calcium palladium neptunium selenide CaPdNpSe3 (space group P21/m, No. 11) / DFT (r2SCAN) / sizes of spin moments (with spin-orbit coupling, Np): 3.22 μB / net spin moment (with spin-orbit coupling): 3.39 μB per formula unit
Sc-Fe-Ir compound Sc2FeIr9 (space group P4/mmm, No. 123) / DFT (r2SCAN) / sizes of spin moments (with spin-orbit coupling, Fe): 3.20 μB
cesium potassium neptunium sulfide CsKNpS3 (space group C2/c, No. 15) / r²SCAN+rVV10 / sizes of spin moments (with spin-orbit coupling, Np): 2.70 μB / net spin moment (with spin-orbit coupling): 2.88 μB per formula unit
Fe-Pd-Pt compound Fe4Pd5Pt2 (space group C2/m, No. 12) / DFT (r2SCAN) / sizes of spin moments (with spin-orbit coupling, Fe): 3.33 μB / sizes of spin moments (with spin-orbit coupling, Pd): 0.30 μB / sizes of spin moments (with spin-orbit coupling, Pt): 0.41 μB / net spin moment (with spin-orbit coupling): 15.20 μB per formula unit
EuZnSb2 (space group P4/nmm) / r²SCAN+rVV10 / sizes of spin moments (with spin-orbit coupling, Eu): 6.80 μB
La3CoSn2 (space group Pnma) / DFT (r2SCAN) / sizes of spin moments (with spin-orbit coupling, La): 0.17 μB / sizes of spin moments (with spin-orbit coupling, Co): 1.57 μB / net spin moment (with spin-orbit coupling): 0.09 μB per formula unit
Hf-Zr-Zn compound HfZr2Zn2 (space group P4/mbm, No. 127) / DFT (r2SCAN) / sizes of spin moments (with spin-orbit coupling, Hf): 0.29 μB / net spin moment (with spin-orbit coupling): 1.18 μB per formula unit
LaCeI5 (space group P21/m) / r²SCAN+rVV10 / sizes of spin moments (with spin-orbit coupling, La): 0.18 μB / sizes of spin moments (with spin-orbit coupling, Ce): 1.31 μB / net spin moment (with spin-orbit coupling): 1.99 μB per formula unit